r2SCAN+rVV10 shifted to the HSE06 gap gives C11H12F3NO2 [P21] a refractive index n (λ → ∞) of 1.65, an optical permittivity ε_opt of 2.71, a RI at 589 nm of 1.67, a Δn (long-wavelength limit) of 0.111, a refractive-index anisotropy at 589 nm of 0.121 and an Abbe value of 32.

r2SCAN+rVV10 shifted to the HSE06 gap predicts that sodium manganese selenide (Na6MnSe4) [P63mc] has a refractive index n (λ → ∞) of 2.04, an optical permittivity ε_opt of 4.17, a RI at 589 nm of 2.16, a Δn (long-wavelength limit) of 0.008, a refractive-index anisotropy at 589 nm of 0.007 and a direct-transition absorption onset at α = 1 × 10⁴ cm⁻¹ of 2.71 eV.

r2SCAN+rVV10 shifted to the HSE06 gap gives cesium gallium neptunium chloride (Cs2GaNpCl6) [Fm-3m] a refractive index n (λ → ∞) of 1.75, an optical permittivity ε_opt of 3.05, a RI at 589 nm of 1.78, an Abbe value of 27, a direct-transition absorption onset at α = 1 × 10⁴ cm⁻¹ of 3.63 eV and a calculated optical absorption onset relative to Eg of 0.20 eV.

r2SCAN+U shifted to the HSE06 gap gives potassium cerium chloride (K3CeCl6) [R-3] a refractive index n (λ → ∞) of 1.49, an optical permittivity ε_opt of 2.23, a RI at 589 nm of 1.50, a Δn (long-wavelength limit) of 0.005, a refractive-index anisotropy at 589 nm of 0.006 and an Abbe value of 62.

r2SCAN shifted to the HSE06 gap predicts that sodium lithium platinum fluoride (NaLiPtF6) [P-31c] has a refractive index n (λ → ∞) of 1.60, an optical permittivity ε_opt of 2.54, a RI at 589 nm of 1.61, a Δn (long-wavelength limit) of 0.022, a refractive-index anisotropy at 589 nm of 0.023 and an Abbe value of 45.

r2SCAN+rVV10 shifted to the HSE06 gap predicts that RbBSe3 [P21/c] has a refractive index n (λ → ∞) of 2.24, an optical permittivity ε_opt of 5.00, a RI at 589 nm of 2.37, a Δn (long-wavelength limit) of 0.379, a refractive-index anisotropy at 589 nm of 0.510 and a direct-transition absorption onset at α = 1 × 10⁴ cm⁻¹ of 2.77 eV.

r2SCAN shifted to the HSE06 gap gives K2RhCl2F4 [I4/mmm] a refractive index n (λ → ∞) of 1.71, an optical permittivity ε_opt of 2.92, a RI at 589 nm of 1.77, a Δn (long-wavelength limit) of 0.169, a refractive-index anisotropy at 589 nm of 0.192 and a direct-transition absorption onset at α = 1 × 10⁴ cm⁻¹ of 2.32 eV.

r2SCAN+U shifted to the HSE06 gap gives potassium manganese oxide (K2Mn3O7) [P-1] a refractive index n (λ → ∞) of 2.11, an optical permittivity ε_opt of 4.46, a RI at 589 nm of 2.21, a Δn (long-wavelength limit) of 0.243, a refractive-index anisotropy at 589 nm of 0.290 and an Abbe value of 16.